{"formula": "K6OTe2", "sg": "P-3m1", "xc": "r²SCAN+rVV10", "conventional cell volume (9 atoms) [Å³]": 286.2}